Simulation summary

RhIr7 in Fm-3m | r2SCAN | total spin moment per formula unit: 0.00 μB